With r2SCAN+D3(BJ), we obtain for Td-IrTaTe$_{4}$ a unit cell volume (Z = 4) of 638.2 Å³ and a volume per atom of 26.59 Å³.
Calculations on monoclinic C$_{5}$H$_{6}$S$_{4}$ (C2/c) with r2SCAN+rVV10 yield a cell volume V of 1546 Å³ and a number of formula units Z of 8.
With DFT-PBEsol, we obtain for HfNb3N4 (Pm-3m) a unit cell volume (Z = 1) of 85.66 Å³.
With DFT (r2SCAN), we obtain for rhombohedral MoTaLiO$_{6}$ (R3) a conventional cell volume (hexagonal axes, Z = 3) of 312.1 Å³.
Calculations on orthorhombic VTiSi$_{2}$ (Cmmm) with RPBE yield a cell volume V (8 atoms) of 112.6 Å³ and a volume per atom of 14.08 Å³.
With hybrid DFT (HSE06), we obtain for orthorhombic ordered Cd$_{0.2}$Mg$_{0.8}$S$_{0.4}$Se$_{0.6}$ (Imm2) a unit-cell volume (20 atoms) of 507.4 Å³.
With DFT-PBEsol, we obtain for tetragonal NiLaN (P4$_{2}$/mmc) a unit-cell volume of 95.84 Å³ and a number of atoms in the cell of 6.
Calculations on trigonal GeSi$_{3}$O$_{8}$ (P3$_{2}$21) with DFT (r2SCAN) yield a unit cell volume of 461.9 Å³ and a number of formula units Z of 3.
Calculations on rhombohedral V$_{4}$HfC$_{5}$ (R-3m) with DFT (r2SCAN) yield a conventional cell volume (hexagonal axes, Z = 3) of 288.1 Å³.
Calculations on tetragonal MoNbAlO$_{7}$ (P4$_{1}$) with r2SCAN+rVV10 yield a unit cell volume of 912.8 Å³, a number of atoms in the cell of 80 and a volume per atom of 11.41 Å³.
Calculations on trigonal AlBP$_{2}$ (P3m1) with PET-OMat-S (machine-learned potential) yield a unit cell volume (Z = 1) of 64.59 Å³.
Calculations on trigonal ordered Hg$_{0.5}$Zn$_{0.5}$S$_{0.75}$Se$_{0.25}$ (P3m1) with Stillinger-Weber (force field) yield a cell volume (16 atoms) of 369.2 Å³.
Calculations on trigonal LiNaSO (P3m1) with SevenNet-0 (machine-learned potential) yield a cell volume of 131.6 Å³ and a number of atoms in the cell of 8.
Calculations on monoclinic SbOCl$_{2}$Br (C2/m) with PET-OMAD-S+D3(BJ) (machine-learned potential) yield a cell volume V of 452.0 Å³ and a number of formula units Z of 4.
With DFT (r2SCAN), we obtain for CaMnRhP2 (I-4m2) a volume of the unit cell of 154.2 Å³ and a number of formula units Z of 2.
Calculations on monoclinic NbInLu$_{4}$O$_{10}$ (Cc) with DFT-PBE yield a unit-cell volume of 1006 Å³ and a number of formula units Z of 4.
Calculations on monoclinic RhI$_{2}$Br (C2/m) with r2SCAN+rVV10 yield a cell volume V of 489.6 Å³ and a number of atoms in the cell of 16.
Calculations on hexagonal Pt$_{2}$Pd$_{3}$Y (P6/mmm) with DFT (r2SCAN) yield a volume of the conventional unit cell (Z = 1) of 107.0 Å³.
With DFT (r2SCAN), we obtain for cubic Re$_{4}$W$_{3}$Ti (Im-3m) a cell volume V (16 atoms) of 244.0 Å³ and a volume per atom of 15.25 Å³.
With PBE0, we obtain for orthorhombic WTe$_{2}$ a unit cell volume of 343.9 Å³, a number of atoms in the cell of 12 and a volume per atom of 28.66 Å³.
With PBEsol+D3(BJ), we obtain for SiSe2 (I-42d) a volume of the unit cell of 282.5 Å³ and a number of formula units Z of 4.
Calculations on MgPbP2 (I-42d) with DFT-PBEsol yield a volume of the conventional unit cell of 419.4 Å³ and a number of atoms in the cell of 16.
With r2SCAN+U, we obtain for orthorhombic Cu$_{2}$La$_{2}$O$_{5}$ (Pbam) a unit-cell volume of 224.8 Å³ and a number of formula units Z of 2.
With SevenNet-l3i5 (machine-learned potential), we obtain for BaLa2ZnO5 (I4/mcm) a cell volume V of 565.5 Å³ and a number of atoms in the cell of 36.